Computed values

Pu2AcTl3Se6 (space group C2/m); r2SCAN+rVV10; net moment per formula unit 0.00 μB
V2TlK3O8 (space group P-3m1); r²SCAN; magnetic moment 0.00 μB/formula unit
Pd3Ba4Si16As4 (space group P-43n); r²SCAN; net moment 0.00 μB/formula unit
Ba3TeF4 (space group P4/mmm); r2SCANh; magnetic moment 0.00 μB per formula unit
RuSeF (space group P3m1); r2SCAN+rVV10 (remark: another spin order may be lower); magnetic moment 1.00 μB per formula unit
indium(I) bromide (space group Pm-3m); HSEsol; total spin moment 0.00 μB per formula unit
Pd2Fe2Ti3As4 (space group Pm); r²SCAN; magnetic moment 4.04 μB per formula unit
MnMoS4Cl (space group P4/nmm); r2SCAN+rVV10; magnetic moment 0.00 μB/formula unit
VNbSe4 (space group P6_3/mmc); r2SCAN+rVV10; magnetic moment 0.00 μB/formula unit
ZrFe4Au (space group F-43m); SCAN+rVV10; magnetic moment per formula unit 9.21 μB
NaGdO2 (space group I41/amd); r2SCAN0 (remark: other calculations of this phase find no net moment); net magnetic moment 7.0 μB/formula unit
RhLiSi2O6 (space group C2/c); r²SCAN; total spin moment 0.00 μB/formula unit